Computed values

| Formula | Space group | Method | Remark | Result |
|---|---|---|---|---|
| Cu2NiSn | F-43m | PET-OMat-S (machine-learned potential) | - | unit cell volume (Z = 4) 221.4 Å³; volume per atom 13.84 Å³ |
| L12 Pt3In | No. 221 | GGA-PBE | - | cell volume V (Z = 1) 66.36 Å³ |
| SrCa3Sb3 | P213 | r2SCAN+rVV10 | - | unit-cell volume 874.7 Å³; number of formula units Z 4 |
| tetragonal PbCoCl4 | No. 122 | r2SCAN+U | - | cell volume V (24 atoms) 673.7 Å³ |
| monoclinic Li2BaW2O8 | No. 15 | r2SCAN meta-GGA | - | conventional cell volume (52 atoms) 861.6 Å³ |
| hexagonal KCuP | No. 194 | PET-OMAD-S (machine-learned potential) | - | cell volume V 132.3 Å³; number of formula units Z 2 |
| HfMoS5 | Pm | PET-OMAD-S (machine-learned potential) | - | cell volume 156.9 Å³; number of formula units Z 1 |
| tetragonal YPdAlSi2 | No. 119 | r2SCAN+rVV10 | - | volume of the conventional unit cell 168.6 Å³; number of atoms in the cell 10 |
| rhombohedral Sn5Ge3Si2 | No. 160 | SevenNet-0 (machine-learned potential) | - | unit-cell volume (hexagonal axes) 867.9 Å³; number of atoms in the cell 30 |
| cubic BTO | No. 221 | r2SCAN meta-GGA | - | volume of the unit cell (Z = 1) 63.72 Å³ |
| cubic TlSrHg2 | No. 225 | GGA-PBEsol | doubtful | conventional cell volume (16 atoms) 426.6 Å³ |
| Cd4ZnSe3S2 | Cm | Stillinger-Weber (force field) | - | cell volume V (20 atoms) 508.7 Å³ |
| monoclinic Hf2S2SeTe | No. 6 | PBE+D3(BJ) | - | unit cell volume (12 atoms) 289.0 Å³ |
| orthorhombic hafnium monosilicide | No. 63 | PET-OMat-S (machine-learned potential) | - | unit cell volume (8 atoms) 160.7 Å³ |
| orthorhombic ScTaGa2 | No. 47 | RPBE | - | cell volume 71.95 Å³; number of formula units Z 1 |
| hexagonal GdHg3Tl2 | No. 182 | r2SCAN meta-GGA | - | unit cell volume 319.0 Å³; number of atoms in the cell 12; volume per atom 26.58 Å³ |
| AuSnSb | R3 | GGA-PBEsol | - | unit cell volume (hexagonal axes, 27 atoms) 669.3 Å³; volume per atom 24.79 Å³ |
| tetragonal DyCo4B4 | No. 137 | r2SCAN meta-GGA | - | unit cell volume 172.3 Å³; number of atoms in the cell 18; volume per atom 9.570 Å³ |
| orthorhombic Pd2GeSi | No. 26 | PET-OMAD-S (machine-learned potential) | - | unit cell volume 121.4 Å³; number of formula units Z 2; volume per atom 15.17 Å³ |
| tetragonal MgMn4Se2Te3 | No. 119 | HSE06 hybrid DFT | - | unit cell volume 603.6 Å³; number of atoms in the cell 20; volume per atom 30.18 Å³ |
| alpha-Sn | Fd-3m | LAK | - | unit-cell volume 304.5 Å³; number of atoms in the cell 8 |
| α-sodium molybdate | - | GGA-PBEsol | - | cell volume (Z = 8) 750.2 Å³ |
| rhombohedral Cd3In2O6 | No. 160 | SevenNet-0 (machine-learned potential) | - | cell volume V (hexagonal axes, Z = 3) 514.7 Å³ |
| orthorhombic Pb4V2O4(Se2O5)(SeO3)4 | No. 43 | rVV10 | - | conventional cell volume (Z = 8) 4047 Å³ |